Compound & Space group & Functional & Result \\
\hline
LiMoO2 & No. 2 & r2SCAN & volume of the unit cell 147.2 Å³; number of formula units Z 4 \\
YNi3Sn2 & P6/mmm & r2SCAN & volume of the unit cell 311.2 Å³; number of formula units Z 3 \\
YRu2P2 & No. 139 & r2SCAN & unit-cell volume 155.6 Å³; number of formula units Z 2; volume per atom 15.56 Å³ \\
GeBi2Te4 & No. 160 & rVV10 & unit cell volume (hexagonal axes) 716.6 Å³; number of formula units Z 3 \\
Li2HgSiS2Se2 & No. 42 & HSE06 & unit cell volume 712.1 Å³; number of atoms in the cell 32 \\
Sb3AsBi12 & No. 160 & r2SCAN+rVV10 & volume of the unit cell (hexagonal axes, 48 atoms) 1676 Å³; volume per atom 34.92 Å³ \\
LaZnGa2AlP4O & No. 186 & HSE06 & cell volume (Z = 2) 397.8 Å³ \\
TiZrN2 & No. 12 & PBE & cell volume 175.3 Å³; number of atoms in the cell 16 \\